Simulation summary

LaRh6CuGa9 (space group I4mm)
functional: a learned potential, Reuss's bound at 300 K, on a structure that the potential relaxed and DFT didn't
Reuss bulk modulus at 300 K by a learned potential: 139.7 GPa